Compound & Symmetry & Method & Result \\
\hline
Fe2ZnAl3 & P4/mmm & r2SCAN & interband ε2 (0.5 eV) 63; interband ε2 (0.75 eV) 41; interband ε2 (1 eV) 35; interband ε2 (1.25 eV) 32; interband ε2 (1.5 eV) 22; interband ε2 (2 eV) 22 \\
Nb$_2$Pt$_9$Cu & P4/mmm, no. 123 & r2SCAN & interband ε2 (0.5 eV) 36; interband ε2 (0.75 eV) 43; interband ε2 (1 eV) 56; interband ε2 (1.25 eV) 53; interband ε2 (1.5 eV) 47; interband ε2 (2 eV) 45 \\
Y3AgIn2 & P-3m1 & r2SCAN & interband ε2 (3 eV) 13; interband ε2 (5 eV) 5.2 \\
La$_3$Ni$_2$Zn$_4$ & C2/m, no. 12 & r2SCAN & interband ε2 (3 eV) 8.2; interband ε2 (5 eV) 5.2 \\
Ba2Pt3Si5 & Ibam & r2SCAN & interband ε2 (0.5 eV) 94; interband ε2 (0.75 eV) 53; interband ε2 (1 eV) 35; interband ε2 (1.25 eV) 24; interband ε2 (1.5 eV) 16; interband ε2 (2 eV) 14 \\
CoCuAs & P4/nmm, no. 129 & r2SCAN & interband ε2 (3 eV) 13; interband ε2 (5 eV) 8.3 \\
Zr$_2$Zn$_3$Al$_3$ & Pmmm, no. 47 & r2SCAN & interband ε2 (3 eV) 16; interband ε2 (5 eV) 14 \\
La6SbSe3S2 & C2/m & r2SCAN+rVV10 & interband ε2 (3 eV) 3.7; interband ε2 (5 eV) 6.4 \\
Sr2Pd5Ag12 & R-3m & r2SCAN & interband ε2 (3 eV) 8.3; interband ε2 (5 eV) 3.5 \\
Pd3InP & P1 & r2SCAN & interband ε2 (3 eV) 12; interband ε2 (5 eV) 7.1 \\
FeCo$_3$ & Imma, no. 74 & r2SCAN & interband ε2 (0.5 eV) 54; interband ε2 (0.75 eV) 30; interband ε2 (1 eV) 16; interband ε2 (1.25 eV) 12; interband ε2 (1.5 eV) 11; interband ε2 (2 eV) 15 \\
Ba$_2$LaCu$_6$ & P6/mmm, no. 191 & r2SCAN & interband ε2 (0.5 eV) 38; interband ε2 (0.75 eV) 29; interband ε2 (1 eV) 32; interband ε2 (1.25 eV) 28; interband ε2 (1.5 eV) 19; interband ε2 (2 eV) 10 \\
YCu$_2$Sn$_2$ & P2$_1$/m, no. 11 & r2SCAN & interband ε2 (0.5 eV) 60; interband ε2 (0.75 eV) 41; interband ε2 (1 eV) 25; interband ε2 (1.25 eV) 20; interband ε2 (1.5 eV) 20; interband ε2 (2 eV) 22 \\
Cr$_5$MnSi$_2$ & P$\bar{4}$m2, no. 115 & r2SCAN & interband ε2 (0.5 eV) 49; interband ε2 (0.75 eV) 43; interband ε2 (1 eV) 38; interband ε2 (1.25 eV) 39; interband ε2 (1.5 eV) 36; interband ε2 (2 eV) 32 \\
PdBiSb & P2$_1$3, no. 198 & r2SCAN & interband ε2 (0.5 eV) 66; interband ε2 (0.75 eV) 52; interband ε2 (1 eV) 67; interband ε2 (1.25 eV) 52; interband ε2 (1.5 eV) 42; interband ε2 (2 eV) 31 \\
YSc$_2$Pt & Cmcm, no. 63 & r2SCAN & interband ε2 (0.5 eV) 40; interband ε2 (0.75 eV) 27; interband ε2 (1 eV) 34; interband ε2 (1.25 eV) 29; interband ε2 (1.5 eV) 21; interband ε2 (2 eV) 15 \\